Calculated properties

monoclinic BrF<sub>2</sub>Tl [C2/m, #12]
functional: r2SCAN+rVV10
m*<sub>DOS</sub>,h: 5.3 m_0
effective DOS N<sub>v</sub> (T = 300 K): 3.1e+20 cm^-3
energy offset between the first and second valence bands: 0.00 eV

rhombohedral BiIrO<sub>6</sub>Sr<sub>2</sub> [R-3, #148]
functional: r²SCAN
Bi 6s PDOS per atom integrated over occupied states: 1.7
centre of gravity of the occupied Bi 6s states with respect to the top of the valence band: -8.99 eV
Bi 6p PDOS per atom integrated over occupied states: 1.3
centre of gravity of the occupied Bi 6p states with respect to the top of the valence band: -5.28 eV
Ir 5d PDOS per atom integrated over occupied states: 6.4
centre of gravity of the occupied Ir 5d states with respect to the top of the valence band: -4.42 eV

trigonal Co<sub>3</sub>Ga<sub>2</sub>Ti [P-3m1, #164]
functional: r²SCAN
minimum cobalt–gallium bond distance d<sub>min</sub>: 2.48 Å
minimum titanium–cobalt bond distance d<sub>min</sub>: 2.50 Å

cubic Zn<sub>6</sub>Zr [Fm-3m, #225]
functional: MACE-MPA-0 (machine-learned potential)
remark: without LO-TO splitting
highest optical phonon frequency at Γ: 203 cm-1

distorted trirutile CrO<sub>6</sub>Ta<sub>2</sub>
functional: r2SCAN+U
shear modulus: 82 GPa
E: 213 GPa

FrNa2AsS4 [I-42m], P substituting for S, 1 in 16
functional: r2SCAN+D3(BJ)-ATM
remark: doubtful: it includes the strain energy of another functional's geometry
substitution energy E<sub>sub</sub>: 2.48 eV

hexagonal Ir<sub>3</sub>Sc<sub>5</sub> [P6<sub>3</sub>/mcm, #193], neutral vacancy on the Ir sublattice, periodic cell with 32 atoms
functional: r²SCAN
displacement d<sub>max</sub> of the most displaced host atom: 0.186 Å

CaMg5Pt2 [Immm]
functional: r²SCAN
elastic constant C<sub>11</sub>: 76.3 GPa
elastic constant C<sub>12</sub>: 38.4 GPa
elastic constant C<sub>13</sub>: 42.8 GPa
elastic constant C<sub>22</sub>: 116 GPa
elastic constant C<sub>23</sub>: 34.4 GPa
elastic constant C<sub>33</sub>: 74.4 GPa

L12 Ag<sub>3</sub>Mg
functional: r²SCAN
resistivity temperature coefficient α at 300 K: 0.35 % per K
resistivity ρ at T = 77 K: 0.58 μΩ·cm
lowest 8 nm nanowire resistivity among the three axes at 300 K: 14 μΩ·cm
current-weighted electron mean free path at 300 K: 29 nm
Drude lifetime τ<sub>D</sub> at T = 300 K: 20 fs
electronic heat conductivity λ<sub>e</sub> at 300 K by the Wiedemann–Franz–Lorenz law: 240 W m-1 K-1

rhombohedral Fe<sub>8</sub>HfZr<sub>3</sub> [R3m, #160]
functional: r²SCAN
Hf-site μ<sub>spin</sub> magnitude (incl. SOC): 0.60 Bohr magnetons
Zr-site μ<sub>spin</sub> magnitude (incl. SOC): 0.70 Bohr magnetons
Fe-site μ<sub>spin</sub> magnitude (incl. SOC): 2.50 Bohr magnetons
net μ<sub>spin</sub> (SOC): 14.42 μB per formula unit

Zn3BeTe4 [P-43m], interstitial H
functional: the study of a defect in HSE06 (with r2SCAN+rVV10's lattice and size correction)
depth of the defect donor level from the conduction band edge (HSE06 hybrid functional): 1.83 eV
HSE06 acceptor ionisation energy of the defect, measured from the top of the valence band: 0.93 eV
depth of the deepest CTL from the closest band edge (HSE06 hybrid functional): 0.93 eV
HSE06 ΔE<sub>form</sub>(H_i, q = +1) at the top of the valence band with the chemical potential taken from H<sub>2</sub> gas: 1.34 eV

cubic Mg<sub>3</sub>N<sub>2</sub> [Ia-3, #206], P substitutional on N, 8a (0, 0, 0)
functional: HSE06
ε(+/0) − E<sub>v</sub>: 0.48 eV
E<sub>c</sub> − ε(+/0): 2.27 eV